Simulation summary

compound & space group & system & method & result \\
\hline
C$_{14}$H$_{14}$O$_{2}$S$_{2}$ & C2/c & - & r²SCAN+rVV10 & mean Bader charge (C) 0.10 e; mean Bader charge (H) 0.06 e; mean Bader charge (O) -1.16 e; mean Bader charge (S) 0.09 e \\
D019 WCo$_{3}$ & - & ε$_{biax}$ = -3% in the (0001) plane & PET-OMat-S (machine-learned potential) & lowest optical phonon at the zone centre (negative if imaginary) 108.1 cm⁻¹ \\
gallium monoarsenide & - & pair made of Sn incorporated on the Ga sublattice and an As-on-Ga antisite defect ($\mathrm{Sn_{Ga}}$–$\mathrm{As_{Ga}}$) & r²SCAN & transition level above valence band (+3/+2) -0.04 eV; transition level above valence band (+2/+1) 0.35 eV; transition level above valence band (+1/0) 1.12 eV \\
Mg$_{2}$Pd & I4/mmm & lattice fixed to that of Ti$_{2}$Pd & PBEsol & density of states within about 0.2 eV of the Fermi level 0.336 states/eV per atom; mean Fermi velocity 8.423 10⁵ m/s; Drude plasma energy (mean over directions) 7.165 eV; Drude plasma energy (in the basal plane) 7.490 eV; Drude plasma energy (along c) 6.466 eV; resistivity times mean free path, ρλ (mean over directions) 9.527 10⁻¹⁶ Ω m² \\